Computed values

When ferrous fluoroborate [C2/m] is calculated with r²SCAN+U+rVV10, the elastic constant C11 is 36.4 GPa, the elastic constant C12 is 12.0 GPa, the elastic constant C13 is 19.9 GPa, the elastic constant C22 is 20.8 GPa, the elastic constant C23 is 22.9 GPa and the elastic constant C33 is 92.6 GPa. We ran r2SCAN meta-GGA on Cu2InF8 [C2/m] and found that its elastic constant C11 is 136 GPa, its elastic constant C12 is 53.4 GPa, its elastic constant C13 is 46.0 GPa, its elastic constant C22 is 194 GPa, its elastic constant C23 is 52.3 GPa and its elastic constant C33 is 112 GPa. When olivine-type Mg2SiS4 [Pnma] is calculated with r2SCAN meta-GGA, the elastic constant C11 is 94.1 GPa, the elastic constant C12 is 39.2 GPa, the elastic constant C13 is 32.8 GPa, the elastic constant C22 is 94.5 GPa, the elastic constant C23 is 33.0 GPa and the elastic constant C33 is 148 GPa. We ran r²SCAN+rVV10 on C6H16N2O7P2Zn [P-1] and found that its elastic constant C24 is -3.0 GPa, its elastic constant C25 is -0.6 GPa, its elastic constant C26 is -12.3 GPa, its elastic constant C34 is 4.7 GPa, its elastic constant C35 is -1.1 GPa and its elastic constant C36 is -0.8 GPa. When CaNiPt [Imma] is calculated with r2SCAN meta-GGA, the elastic constant C11 is 190 GPa, the elastic constant C12 is 77.8 GPa, the elastic constant C13 is 97.7 GPa, the elastic constant C22 is 235 GPa, the elastic constant C23 is 93.2 GPa and the elastic constant C33 is 183 GPa. We ran r2SCAN meta-GGA on Sr4Mg3Zn2 [C2/m] and found that its elastic constant C46 is -2.8 GPa. We ran r2SCAN meta-GGA on LaAu2 [P6/mmm] and found that its elastic constant C11 is 143 GPa, its elastic constant C12 is 124 GPa, its elastic constant C13 is 53.7 GPa, its elastic constant C33 is 83.7 GPa and its elastic constant C44 is 18.4 GPa. We ran r2SCAN meta-GGA on CoRh2Ir8 [C2/m] and found that its elastic constant C11 is 631 GPa, its elastic constant C12 is 233 GPa, its elastic constant C13 is 160 GPa, its elastic constant C22 is 547 GPa, its elastic constant C23 is 235 GPa and its elastic constant C33 is 628 GPa. When La2MgNbO6 [P21/c] is calculated with r2SCAN meta-GGA, the elastic constant C11 is 278 GPa, the elastic constant C12 is 116 GPa, the elastic constant C13 is 114 GPa, the elastic constant C22 is 199 GPa, the elastic constant C23 is 114 GPa and the elastic constant C33 is 246 GPa. We ran r2SCAN meta-GGA on silver metasilicate [P212121] and found that its elastic constant C11 is 142 GPa, its elastic constant C12 is 89.8 GPa, its elastic constant C13 is 92.0 GPa, its elastic constant C22 is 111 GPa, its elastic constant C23 is 87.6 GPa and its elastic constant C33 is 106 GPa. We ran r2SCAN meta-GGA on Ti2CrSi6 [C222] and found that its elastic constant C11 is 356 GPa, its elastic constant C12 is 69.2 GPa, its elastic constant C13 is 57.8 GPa, its elastic constant C22 is 332 GPa, its elastic constant C23 is 61.7 GPa and its elastic constant C33 is 444 GPa. We ran r2SCAN meta-GGA on NiAs-type PtSn [P63/mmc] and found that its elastic constant C11 is 188 GPa, its elastic constant C12 is 136 GPa, its elastic constant C13 is 91.3 GPa, its elastic constant C33 is 311 GPa and its elastic constant C44 is 62.0 GPa. When Ba5Ti2N6 [P-1] is calculated with r2SCAN meta-GGA, the elastic constant C44 is 35.2 GPa, the elastic constant C55 is 34.5 GPa, the elastic constant C66 is 29.0 GPa, the elastic constant C14 is 1.1 GPa, the elastic constant C15 is 1.9 GPa and the elastic constant C16 is -5.2 GPa. We ran r2SCAN meta-GGA on YPdCu4 [P-6m2] and found that its elastic constant C11 is 190 GPa, its elastic constant C12 is 98.2 GPa, its elastic constant C13 is 91.3 GPa, its elastic constant C33 is 223 GPa and its elastic constant C44 is 38.5 GPa. We ran r²SCAN+U on adamite-type cobalt hydroxide phosphate and found that its elastic constant C44 is 39.0 GPa, its elastic constant C55 is 29.7 GPa and its elastic constant C66 is 56.9 GPa. When Ta8Ni [I4/mmm] is calculated with r2SCAN meta-GGA, the elastic constant C11 is 299 GPa, the elastic constant C12 is 156 GPa, the elastic constant C13 is 161 GPa, the elastic constant C33 is 284 GPa, the elastic constant C44 is 74.1 GPa and the elastic constant C66 is 80.0 GPa. When AgAlSiSe4 [I-4] is calculated with r²SCAN+rVV10, the elastic constant C16 is 0.5 GPa. When AlB2-type niobium diboride is calculated with r2SCAN meta-GGA, the elastic constant C11 is 611 GPa, the elastic constant C12 is 118 GPa, the elastic constant C13 is 197 GPa, the elastic constant C33 is 438 GPa and the elastic constant C44 is 224 GPa. We ran r²SCAN+U on SnW3(PO4)6 [P1] and found that its elastic constant C24 is 12.4 GPa, its elastic constant C25 is -16.3 GPa, its elastic constant C26 is 4.4 GPa, its elastic constant C34 is 0.6 GPa, its elastic constant C35 is -11.9 GPa and its elastic constant C36 is 5.6 GPa. When Y2MnAl3 [P63/mmc] is calculated with r2SCAN meta-GGA, the elastic constant C11 is 165 GPa, the elastic constant C12 is 37.6 GPa, the elastic constant C13 is 35.4 GPa, the elastic constant C33 is 163 GPa and the elastic constant C44 is 64.7 GPa. We ran r2SCAN meta-GGA on CaBi2PdO6 [R3] and found that its elastic constant C11 is 156 GPa, its elastic constant C12 is 122 GPa, its elastic constant C13 is 62.5 GPa, its elastic constant C33 is 114 GPa, its elastic constant C44 is 41.6 GPa and its elastic constant C14 is -9.7 GPa. We ran r2SCAN meta-GGA on Hg2Zn2OF6 [Fd-3m] and found that its elastic constant C11 is 160 GPa, its elastic constant C12 is 91.1 GPa and its elastic constant C44 is 26.6 GPa. We ran r2SCAN meta-GGA on Ca5Au4Zn [P4/mmm] and found that its elastic constant C11 is 77.3 GPa, its elastic constant C12 is 39.3 GPa, its elastic constant C13 is 38.9 GPa, its elastic constant C33 is 72.4 GPa, its elastic constant C44 is 20.8 GPa and its elastic constant C66 is 25.1 GPa. We ran r2SCAN meta-GGA on Ir4InB4 [P42/n] and found that its elastic constant C16 is 11.4 GPa.